Simulation summary

crystal, symmetry, theory, result
Sn₃CuBa, I4mm, HISS, cell volume V (10 atoms) 268.1 Å³; volume per atom 26.81 Å³
CsTaS3, Cmc21, r2SCAN+rVV10, cell volume V (Z = 4) 557.4 Å³
TiMgO₃, Cmcm, MACE-MPA-0+D3(BJ) (machine-learned potential), cell volume V 193.5 Å³; number of formula units Z 4; volume per atom 9.676 Å³
In₃AsSe₃, Pmm2, r2SCAN meta-GGA, cell volume V 210.3 Å³; number of atoms in the cell 7; volume per atom 30.04 Å³
Al₃GaN₄, I4̄2m, r2SCAN meta-GGA, cell volume V 170.6 Å³; number of formula units Z 2; volume per atom 10.66 Å³
Zn₈Ni₄Zr, I4/mmm, r2SCAN meta-GGA, cell volume V 345.5 Å³; number of atoms in the cell 26
fluorite-type Ga₂Au, -, SevenNet-0 (machine-learned potential), cell volume V 239.6 Å³; number of formula units Z 4
Ag3AlF6, C2/m, r2SCAN+rVV10, cell volume V 251.0 Å³; number of formula units Z 2
ZnBeB, F4̄3m, AM05, cell volume V (Z = 4) 118.8 Å³
PtPb, P63/mmc, GGA-PBE, cell volume V (4 atoms) 92.76 Å³
Na₃AsSe₄, I4̄3m, r2SCAN+rVV10, cell volume V (Z = 2) 389.3 Å³; volume per atom 24.33 Å³
CsTiI3, P63/mmc, GGA-PBEsol, cell volume V (Z = 2) 365.9 Å³; volume per atom 36.59 Å³
ZnGeBr6, R3, PET-MAD-S 1.6+D3(BJ) (machine-learned potential), "cell volume V (hexagonal axes, 24 atoms) 658.6 Å³; volume per atom 27.44 Å³"
InB₃P₂Sb₂, C2, r2SCAN meta-GGA, cell volume V 284.0 Å³; number of formula units Z 2
BeBaLi₂As₂, C2/m, r2SCAN meta-GGA, cell volume V (12 atoms) 281.0 Å³; volume per atom 23.42 Å³
Sc₂SiTe, R3m, HSE06 hybrid DFT, cell volume V (hexagonal axes) 278.4 Å³; number of formula units Z 3
Ni₂BaGeAs, Cm, PET-OMat-S (machine-learned potential), cell volume V 205.8 Å³; number of formula units Z 2
MgW2O6, P42/mnm, r2SCAN meta-GGA, cell volume V (18 atoms) 195.7 Å³
AgHg2InSe4, I-42m, DFT-LDA, cell volume V (16 atoms) 434.2 Å³; volume per atom 27.14 Å³
YCoGe, Pnma, GGA-PBE, cell volume V (Z = 4) 210.5 Å³
Hg₄BaSb₂, C2/m, MACE-MPA-0 (machine-learned potential), cell volume V (Z = 2) 433.1 Å³
Ag₅F₄Br, I4/m, WC, cell volume V (20 atoms) 317.9 Å³
GaHgSr, P6₃/mmc, r2SCAN meta-GGA, cell volume V (6 atoms) 160.2 Å³
NbKO₃, C2/m, MACE-MPA-0 (machine-learned potential), cell volume V (Z = 4) 332.8 Å³; volume per atom 16.64 Å³
AlHg₂CuS₄, I4̄2m, r2SCAN meta-GGA, cell volume V (16 atoms) 350.3 Å³
MgCaO2, R-3m, r2SCAN+D3(BJ), "cell volume V (hexagonal axes, 12 atoms) 135.9 Å³"
Ta₂CuSr₃O₉, C2/m, r2SCAN+U, cell volume V 388.2 Å³; number of atoms in the cell 30
AlInAsSb, R3m, GGA-PBEsol, "cell volume V (hexagonal axes, 12 atoms) 340.5 Å³; volume per atom 28.38 Å³"
GaMnS₂I, P2/m, r2SCAN meta-GGA, cell volume V (5 atoms) 124.6 Å³
Al₂Ga₂SiO₈, C2/m, MACE-MPA-0 (machine-learned potential), cell volume V 265.1 Å³; number of atoms in the cell 26
NiZr₂Hf, P4/mmm, r2SCAN meta-GGA, cell volume V 77.29 Å³; number of formula units Z 1
SrCuAgSi2, I-4m2, r2SCAN meta-GGA, cell volume V (10 atoms) 187.7 Å³